DFT results

r2SCAN predicts that cubic Ba12Au6Al in #204 has a cohesive energy of 3.06 eV/atom, a density of 6.13 g/cm³ and a formation energy with spin-orbit coupling of -0.501 eV/atom.
r2SCAN gives tetragonal Ce2CdO2Se2 in #137 a cohesive energy of 5.39 eV/atom and a density of 6.40 g/cm³.
r2SCAN gives tetragonal TiNi2Pt9 in #123 a cohesive energy of 5.80 eV/atom, a density of 18.29 g/cm³ and a formation energy with spin-orbit coupling of -0.360 eV/atom.
r2SCAN predicts that Ba2Sr5 in C2/m has a cohesive energy of 1.85 eV/atom and a density of 2.90 g/cm³.
r2SCAN predicts that monoclinic SrBeNpN3 in #11 has a cohesive energy of 5.34 eV/atom, a density of 7.19 g/cm³ and a formation energy with spin-orbit coupling of -1.305 eV/atom.
r2SCAN gives monoclinic B21C2 in #12 a cohesive energy of 6.39 eV/atom.